Calculated properties

When Sr2CoIrO6 [P-1] is calculated with r²SCAN+U, the calculated least direct gap slope with log volume is 0.25 eV, the log moment slope with log volume is 0.18 and the hydrostatic bulk modulus is 145 GPa. When Mg2HfZr9 [P4/mmm] is calculated with r²SCAN, the bulk modulus is 85 GPa. We ran r²SCAN on SrCaMg2Ag4 [R-3m] and found that its permittivity at 633 nm (ε1) is -11 and its permittivity at 633 nm (ε2) is 5.8. When Ca3 Pd8 Y1 [R3m, rhombohedral] is calculated with r²SCAN, the shear modulus is 39.7 GPa, the Young's modulus is 106 GPa, the Poisson ratio is 0.34, the density is 7.82 g/cm³, the hydrostatic bulk modulus is 110 GPa and the universal anisotropy index is 0.38. We ran r²SCAN on As1 Ni1 Pd1 [P-62m, hexagonal] and found that its bulk modulus is 166 GPa. We ran r²SCAN on beryllium perrhenate (BeRe₂O₈) [P-3m1, trigonal] and found that its density is 5.46 g/cm³, its energy above competing phases is 27 meV/atom and its cohesive energy is 5.64 eV/atom. When defect chalcopyrite ZnGa2Se4 [I-4] is calculated with r²SCAN, the strongest Raman line is 142 cm-1, the strongest Raman line percent of area is 55, the strongest Raman line efficiency is 2400 ×10⁻⁹ per cm per sr, the total Raman efficiency is 4400 ×10⁻⁹ per cm per sr and the mean electronic permittivity is 6.73. When Al1 C2 N1 Si2 [P3m1, trigonal] is calculated with G0W0 from r²SCAN, the calculated least direct gap by G0W0 with spin-orbit coupling is 4.46 eV and the calculated excess of the least direct gap over the band gap by G0W0 with spin-orbit coupling is 1.58 eV. We ran r²SCAN with HSE06 band edges on Yb on Mg's site in Mg2SeS [R-3m] (in the growth that favours it most) and found that its formation energy with Fermi level at valence band top (charge +2) is -0.27 eV, its formation energy with Fermi level at valence band top (charge +1) is -0.82 eV and its formation energy with Fermi level at valence band top (charge 0) is 0.45 eV. We ran AM05 on K4 Se1 Te1 [R-3m, rhombohedral] (on the lattice of Rb4SeTe) and found that its calculated smallest direct gap is 1.831 eV. When Be1 Mg1 P4 Si2(110) surface [I-4, tetragonal] is calculated with r²SCAN+rVV10, the surface energy is 1.10 J/m². When Na2AgSb [Cmcm] is calculated with r²SCAN+rVV10, the mean Bader basin volume (Na) is 10.7 Å³, the mean Bader basin volume (Ag) is 31.0 Å³ and the mean Bader basin volume (Sb) is 50.3 Å³.